First-principles data

compound; symmetry; theory; result
La2Rh3PtAs4; P-4m2; r2SCAN; hydrostatic bulk modulus 140 GPa
Ca3Pd4Si4; Immm; r2SCAN; resistivity times mean free path along worst axis 33.7 ×10⁻¹⁶ Ω m²
Co3Sn2Si; P1; r2SCAN; "density 8.69 g/cm³; energy above competing phases 272 meV/atom; cohesive energy 4.12 eV/atom; states at Fermi level 0.31 per eV per atom"
C8H12N12; P21/c; r2SCAN+rVV10 shifted to the HSE06 gap; "refractive index at 589 nm (nearly perpendicular to the ab plane) 1.69; refractive index at 589 nm (at 9° from a) 1.89; refractive index at 589 nm (along b) 2.07"
Zr11Co4Cu9; Cmmm; r2SCAN; "electrons per atom (filled shells, Zr 4d) 3.2; band centre from the Fermi level (filled shells, Zr 4d) -2.09 eV; electrons per atom (filled shells, Co 3d) 7.9; band centre from the Fermi level (filled shells, Co 3d) -1.90 eV; electrons per atom (filled shells, Cu 3d) 9.7; band centre from the Fermi level (filled shells, Cu 3d) -3.20 eV"
Zr2C; R-3m; PBEsol; "density of states within about 0.2 eV of the Fermi level 0.508 states/eV per atom; mean Fermi velocity 3.949 10⁵ m/s; Drude plasma energy (mean over directions) 3.854 eV; Drude plasma energy (in the basal plane) 4.196 eV; Drude plasma energy (along c) 3.058 eV; resistivity times mean free path, ρλ (mean over directions) 14.99 10⁻¹⁶ Ω m²"
LaPd4CuSn2; R-3m; r2SCAN; "nearest neighbours (Pd–Cu) 2.58 Å; nearest neighbours (Pd–Sn) 2.66 Å; nearest neighbours (La–Pd) 3.18 Å"
Cmce Ba5Sb4(100) on Fm-3m Xe(100), fit 2; -; r2SCAN+rVV10; "work of separation 0.140 J/m²; shortest distance across 4.31 Å; interface dipole 0.559 eV"